Within LDA, PdPtNi2 [P4/mmm] (remark: doubtful) is found to have a cell volume V of 49.52 Å³ and a number of formula units Z of 1.

manganese(II) chloride (MnCl2) [I-42d] was studied in r²SCAN, where its unit cell volume equals 332.4 Å³ and its number of formula units Z equals 4.